Calculated properties

With HSEsol, we obtain for Ag3 Sb11 (space group Cm, no. 8) a unit cell volume of 907.9 Å³, a number of atoms in the cell of 28 and a volume per atom of 32.42 Å³. With MACE-MPA-0+D3(BJ) (machine-learned potential), we obtain for NbOBrI (space group C2) a unit cell volume (Z = 4) of 412.7 Å³. Calculations on Mo1 Si6 W2 (space group C222, no. 21) with DFT-LDA yield a unit cell volume (Z = 2) of 236.9 Å³. With DFT (PBEsol), we obtain for rock-salt NbC (space group Fm-3m, no. 225) a unit cell volume (Z = 4) of 87.99 Å³ and a volume per atom of 11.00 Å³. With r²SCAN+rVV10, we obtain for Ca2 Na2 S6 U1 (space group C2/m, no. 12) a unit cell volume (Z = 2) of 532.4 Å³ and a volume per atom of 24.20 Å³. With DFT (PBE), we obtain for GdAsO4 (space group Cmcm) a unit cell volume of 374.6 Å³, a number of atoms in the cell of 24 and a volume per atom of 15.61 Å³. Calculations on Ag1 Cl6 Cs1 Tc1 (space group P-31c, no. 163) with r²SCAN+rVV10 yield a unit cell volume (18 atoms) of 582.7 Å³ and a volume per atom of 32.37 Å³. Calculations on P1 Pa1 Ru1 (space group P-6m2, no. 187) with r2SCAN meta-GGA yield a unit cell volume (Z = 1) of 53.91 Å³. With HSE06 hybrid DFT, we obtain for TiNi6Ga (space group P4/mmm) a unit cell volume (8 atoms) of 89.57 Å³. With DFT (PBEsol), we obtain for Ba2 Hf1 O6 Zr1 (space group Fm-3m, no. 225) a unit cell volume (40 atoms) of 577.7 Å³. Calculations on S3 Y2 (space group Fddd, no. 70) with r2SCAN meta-GGA yield a unit cell volume of 2086 Å³ and a number of formula units Z of 16. Calculations on O3 Pb1 Zr1 (space group P4mm, no. 99) with r2SCAN meta-GGA yield a unit cell volume of 73.22 Å³, a number of formula units Z of 1 and a volume per atom of 14.64 Å³. With HSE06 hybrid DFT, we obtain for Bi1 Ca1 I1 O2 (space group I4mm, no. 107) a unit cell volume of 215.8 Å³ and a number of formula units Z of 2. With r²SCAN+U, we obtain for Cu2 F8 Gd1 Tl1 (space group I422, no. 97) a unit cell volume of 352.6 Å³ and a number of formula units Z of 2. With SevenNet-0 (machine-learned potential), we obtain for K2BiO3F (space group I4mm) a unit cell volume (14 atoms) of 250.2 Å³. Calculations on Hf6MoPt (space group I4/mmm) with r2SCAN meta-GGA yield a unit cell volume (16 atoms) of 320.8 Å³.